| formula | symmetry | functional | remark | result |
|---|---|---|---|---|
| cubic TlSb | F-43m | r²SCAN+rVV10 | - | unit cell volume (Z = 4) 295.0 Å³; volume per atom 36.88 Å³ |
| monoclinic AgK6Br5 | C2/m | r²SCAN+rVV10 | - | cell volume (24 atoms) 858.0 Å³ |
| orthorhombic Ta2Pt3Se8 | Pbam | PBEsol | - | cell volume 579.8 Å³; number of formula units Z 2 |
| cubic BiIn | Pm-3m | LDA | - | unit cell volume 55.54 Å³; number of atoms in the cell 2 |
| hexagonal Zn3NdP3 | P63/mmc | HSE06 | - | unit cell volume 284.2 Å³; number of formula units Z 2; volume per atom 20.30 Å³ |
| triclinic TlHS4 | P-1 | r²SCAN+rVV10 | - | unit cell volume 288.2 Å³; number of formula units Z 2 |
| trigonal CoRh | P-3m1 | PBE | - | volume of the unit cell (Z = 2) 51.15 Å³ |
| monoclinic CoIrMn2 | C2/m | PET-OMat-S (machine-learned potential) | not the ground state | conventional cell volume (Z = 2) 93.86 Å³ |
| CaN2 | I4/mmm | vdW-DF-C09 | - | unit cell volume 74.21 Å³; number of atoms in the cell 6 |
| rhombohedral Nb3Ti4 | R-3m | HSE06 | - | volume of the unit cell (hexagonal axes, 21 atoms) 365.5 Å³; volume per atom 17.40 Å³ |
| tetragonal Sn2LaRbS6 | P4/mmm | WC | - | volume of the conventional unit cell 253.2 Å³; number of formula units Z 1 |
| tetragonal Fe2YBaO5 | P4/mmm | PBEsol | not the ground state | unit cell volume (Z = 1) 107.4 Å³ |